Mn<sub>5</sub>O<sub>8</sub> in C2/m | r²SCAN+U | OH* binding free energy ΔG_OH: 1.25 eV | OER overpotential: 0.93 V | reaction Gibbs energy ΔG of the OH-to-O step: 2.16 eV